Computed values

r2SCAN run on Ca2NbIr3 (P63/mmc) finished: resistivity × MFP, worst axis = 19.1 ×10⁻¹⁶ Ω m²
r2SCAN run on In2Cu2RhNiZr2 (P-4m2, No. 115) finished: resistivity × MFP, worst axis = 15.5 ×10⁻¹⁶ Ω m²
r2SCAN run on SnLaS3 (Pnma, No. 62) finished: resistivity × MFP, worst axis = 78.5 ×10⁻¹⁶ Ω m²
r2SCAN run on Pt2RhIn (I-4m2) finished: resistivity × MFP, worst axis = 10.4 ×10⁻¹⁶ Ω m², transport spin polarization Pt = 32 %
r2SCAN+U run on Li4V2H3P4O16 (P1, No. 1) finished: resistivity × MFP, worst axis = 416 ×10⁻¹⁶ Ω m², transport spin polarization Pt = 100 %
r2SCAN run on ordered Sr0.25Ca0.75Si (Pmm2, No. 25) finished: resistivity × MFP, worst axis = 69.0 ×10⁻¹⁶ Ω m²
r2SCAN run on AgCaO2 (Cmme, No. 67) finished: resistivity × MFP, worst axis = 121 ×10⁻¹⁶ Ω m²
r2SCAN run on Tl2Ra3O6 (I4/mmm) finished: resistivity × MFP, worst axis = 699 ×10⁻¹⁶ Ω m²
r2SCAN run on TiMoGe4 (Cmmm) finished: resistivity × MFP, worst axis = 16.4 ×10⁻¹⁶ Ω m²
r2SCAN run on GaPtY (Pnma, No. 62) finished: resistivity × MFP, worst axis = 22.4 ×10⁻¹⁶ Ω m²
r2SCAN run on Zn9Zr2Ca (R-3m, No. 166) finished: resistivity × MFP, worst axis = 16.7 ×10⁻¹⁶ Ω m², transport spin polarization Pt = -13 %
r2SCAN run on GaSc4SiO (Cmcm, No. 63) finished: resistivity × MFP, worst axis = 59.4 ×10⁻¹⁶ Ω m², transport spin polarization Pt = 36 %
r2SCAN run on Ga6CoSr (P4/mmm, No. 123) finished: resistivity × MFP, worst axis = 21.6 ×10⁻¹⁶ Ω m²
r2SCAN run on Al13La4 (C2/m, No. 12) finished: resistivity × MFP, worst axis = 47.5 ×10⁻¹⁶ Ω m²
r2SCAN run on AgSc2Ge2 (P4/mbm, No. 127) finished: resistivity × MFP, worst axis = 17.8 ×10⁻¹⁶ Ω m²